Computed values

Sc5Si3(10-11) deposited on FeAl6(001) by r2SCAN+rVV10 => work of separation per unit area 2.74 J/m^2, d_min (film–substrate) 2.37 Å, work function difference (Sc5Si3 minus FeAl6) -1.10 eV
La2InGaO6 (P21/c) by r²SCAN => rms displacement of La along the a axis at 298 K 0.073 Å, rms displacement of La along the b axis at 298 K 0.074 Å, r.m.s. amplitude of thermal vibration of La along the c-axis at T = 298 K 0.073 Å, rms displacement of In along the a axis at 298 K 0.062 Å, rms displacement of In along the b axis at 298 K 0.062 Å, r.m.s. amplitude of thermal vibration of In along the c-axis at T = 298 K 0.063 Å